Simulation summary

With PET-MAD-S 1.6 (machine-learned potential), we obtain for hexagonal MoSiC₂ in P6₃mc a volume of the unit cell (Z = 2) of 92.32 Å³.
Calculations on ZrNF in F-43m with WC yield a cell volume V of 138.2 Å³ and a number of formula units Z of 4.
Calculations on Cs3NbSeTe3 in R3m with AM05 yield a cell volume (hexagonal axes) of 1125 Å³, a number of atoms in the cell of 24 and a volume per atom of 46.87 Å³.
With r2SCAN, we obtain for CaSc2Cu3 in P4/mmm a cell volume of 110.8 Å³ and a number of atoms in the cell of 6.